Compound & Symmetry & Theory & Result \\
\hline
ScZr2N3 & Immm & DFT-r2SCAN & interband contribution to ε$_2$ at 3 eV 1.2; interband contribution to ε$_2$ at 5 eV 6.0 \\
ScAuIn2 & P4/mmm & DFT-r2SCAN & interband contribution to ε$_2$ at 0.5 eV 29; interband contribution to ε$_2$ at 0.75 eV 37; interband contribution to ε$_2$ at 1 eV 32; interband contribution to ε$_2$ at 1.25 eV 21; interband contribution to ε$_2$ at 1.5 eV 23; interband contribution to ε$_2$ at 2 eV 24 \\
tetragonal GaNb$_4$B & P4/mcc & DFT-r2SCAN & interband contribution to ε$_2$ at 0.5 eV 60; interband contribution to ε$_2$ at 0.75 eV 38; interband contribution to ε$_2$ at 1 eV 33; interband contribution to ε$_2$ at 1.25 eV 39; interband contribution to ε$_2$ at 1.5 eV 34; interband contribution to ε$_2$ at 2 eV 29 \\
monoclinic GaSc$_2$Ge & P2$_1$/m & DFT-r2SCAN & interband contribution to ε$_2$ at 3 eV 12; interband contribution to ε$_2$ at 5 eV 12 \\
tetragonal Pt$_7$HfCa$_2$As$_3$ & I$\bar{4}$m2 & DFT-r2SCAN & interband contribution to ε$_2$ at 3 eV 13; interband contribution to ε$_2$ at 5 eV 8.5 \\
orthorhombic Mn$_3$Ge & Pmmn & DFT-r2SCAN & interband contribution to ε$_2$ at 0.5 eV 42; interband contribution to ε$_2$ at 0.75 eV 31; interband contribution to ε$_2$ at 1 eV 25; interband contribution to ε$_2$ at 1.25 eV 25; interband contribution to ε$_2$ at 1.5 eV 24; interband contribution to ε$_2$ at 2 eV 19 \\
hexagonal Ni$_5$Sc & P6/mmm & DFT-r2SCAN & interband contribution to ε$_2$ at 0.5 eV 94; interband contribution to ε$_2$ at 0.75 eV 62; interband contribution to ε$_2$ at 1 eV 43; interband contribution to ε$_2$ at 1.25 eV 34; interband contribution to ε$_2$ at 1.5 eV 27; interband contribution to ε$_2$ at 2 eV 23 \\
tetragonal Ga$_2$PdRh & P4/mmm & DFT-r2SCAN & interband contribution to ε$_2$ at 3 eV 13; interband contribution to ε$_2$ at 5 eV 6.5 \\
tetragonal FeScC$_2$ & P4/nmm & DFT-r2SCAN & interband contribution to ε$_2$ at 0.5 eV 30; interband contribution to ε$_2$ at 0.75 eV 21; interband contribution to ε$_2$ at 1 eV 27; interband contribution to ε$_2$ at 1.25 eV 32; interband contribution to ε$_2$ at 1.5 eV 25; interband contribution to ε$_2$ at 2 eV 18 \\
orthorhombic InCuSr$_2$ & Amm2 & DFT-r2SCAN & interband contribution to ε$_2$ at 3 eV 5.2; interband contribution to ε$_2$ at 5 eV 3.3 \\
Ca2LaNi6Zn9 & P6/mmm & DFT-r2SCAN & interband contribution to ε$_2$ at 3 eV 12; interband contribution to ε$_2$ at 5 eV 5.5 \\
tetragonal Bi$_3$La$_4$Sr$_2$O$_2$ & I4/mmm & r2SCAN+rVV10 & interband contribution to ε$_2$ at 3 eV 12; interband contribution to ε$_2$ at 5 eV 7.7 \\
WGe2 & I4/mmm & DFT-r2SCAN & interband contribution to ε$_2$ at 0.5 eV 2.4; interband contribution to ε$_2$ at 0.75 eV 2.7; interband contribution to ε$_2$ at 1 eV 3.0; interband contribution to ε$_2$ at 1.25 eV 5.0; interband contribution to ε$_2$ at 1.5 eV 8.2; interband contribution to ε$_2$ at 2 eV 31 \\
orthorhombic SnTi$_3$O & Cmcm & DFT-r2SCAN & interband contribution to ε$_2$ at 0.5 eV 63; interband contribution to ε$_2$ at 0.75 eV 41; interband contribution to ε$_2$ at 1 eV 34; interband contribution to ε$_2$ at 1.25 eV 32; interband contribution to ε$_2$ at 1.5 eV 27; interband contribution to ε$_2$ at 2 eV 19 \\
monoclinic Zr$_5$Ge$_2$ & C2/c & DFT-r2SCAN & interband contribution to ε$_2$ at 3 eV 14; interband contribution to ε$_2$ at 5 eV 10 \\
monoclinic Bi$_2$RhCa$_2$ & C2/m & r2SCAN+rVV10 & interband contribution to ε$_2$ at 0.5 eV 36; interband contribution to ε$_2$ at 0.75 eV 32; interband contribution to ε$_2$ at 1 eV 18; interband contribution to ε$_2$ at 1.25 eV 13; interband contribution to ε$_2$ at 1.5 eV 13; interband contribution to ε$_2$ at 2 eV 12 \\
trigonal AlAuNiHf & P$\bar{3}$m1 & DFT-r2SCAN & interband contribution to ε$_2$ at 0.5 eV 27; interband contribution to ε$_2$ at 0.75 eV 22; interband contribution to ε$_2$ at 1 eV 31; interband contribution to ε$_2$ at 1.25 eV 22; interband contribution to ε$_2$ at 1.5 eV 18; interband contribution to ε$_2$ at 2 eV 16 \\
trigonal Cu$_2$Ba$_3$ & P$\bar{3}$m1 & DFT-r2SCAN & interband contribution to ε$_2$ at 3 eV 9.3; interband contribution to ε$_2$ at 5 eV 3.0 \\
tetragonal PdY$_2$La & P4/mmm & DFT-r2SCAN & interband contribution to ε$_2$ at 3 eV 8.1; interband contribution to ε$_2$ at 5 eV 6.4 \\
hexagonal Ga$_3$Rh$_2$RuMg$_3$ & P$\bar{6}$2m & DFT-r2SCAN & interband contribution to ε$_2$ at 0.5 eV 95; interband contribution to ε$_2$ at 0.75 eV 57; interband contribution to ε$_2$ at 1 eV 40; interband contribution to ε$_2$ at 1.25 eV 27; interband contribution to ε$_2$ at 1.5 eV 18; interband contribution to ε$_2$ at 2 eV 16 \\
monoclinic Cu$_4$PtSi & C2/m & DFT-r2SCAN & interband contribution to ε$_2$ at 3 eV 9.4; interband contribution to ε$_2$ at 5 eV 7.0 \\
HfNb3B4 & Pmm2 & DFT-r2SCAN & interband contribution to ε$_2$ at 0.5 eV 32; interband contribution to ε$_2$ at 0.75 eV 28; interband contribution to ε$_2$ at 1 eV 32; interband contribution to ε$_2$ at 1.25 eV 32; interband contribution to ε$_2$ at 1.5 eV 29; interband contribution to ε$_2$ at 2 eV 19 \\
monoclinic AgTi$_4$Si$_4$ & C2/m & DFT-r2SCAN & interband contribution to ε$_2$ at 0.5 eV 44; interband contribution to ε$_2$ at 0.75 eV 48; interband contribution to ε$_2$ at 1 eV 39; interband contribution to ε$_2$ at 1.25 eV 30; interband contribution to ε$_2$ at 1.5 eV 24; interband contribution to ε$_2$ at 2 eV 19 \\
La2Rh5Cu2Sb & P4/mbm & DFT-r2SCAN & interband contribution to ε$_2$ at 0.5 eV 56; interband contribution to ε$_2$ at 0.75 eV 34; interband contribution to ε$_2$ at 1 eV 31; interband contribution to ε$_2$ at 1.25 eV 28; interband contribution to ε$_2$ at 1.5 eV 25; interband contribution to ε$_2$ at 2 eV 20 \\